DFT results

Formula & Space group & Functional & Result \\
\hline
trigonal HfN3TiZr & P-3m1 & r2SCAN meta-GGA & unit cell volume (12 atoms) 133.1 Å³; volume per atom 11.09 Å³ \\
tetragonal TiW2 & I4/mmm & r2SCAN meta-GGA & unit cell volume (Z = 2) 95.56 Å³ \\
hexagonal IrMn3 & P63/mmc & PET-OMAD-S (machine-learned potential) & conventional cell volume 89.99 Å³; number of formula units Z 2; volume per atom 11.25 Å³ \\
orthorhombic dicobalt nitride & Pnnm & rev-vdW-DF2 & conventional cell volume 53.98 Å³; number of atoms in the cell 6; volume per atom 8.997 Å³ \\
orthorhombic Ga2IrO6 & Pnnm & GGA-PBEsol & unit cell volume (Z = 2) 194.2 Å³; volume per atom 10.79 Å³ \\
trigonal As2Bi4Se3 & P-3m1 & rev-vdW-DF2 & cell volume V 253.3 Å³; number of atoms in the cell 9 \\
Sr3AlO4F & I4/mcm & r2SCAN meta-GGA & conventional cell volume (Z = 4) 508.7 Å³ \\
orthorhombic PbSe2Ta & Cmcm & GGA-PBEsol & conventional cell volume (16 atoms) 378.7 Å³ \\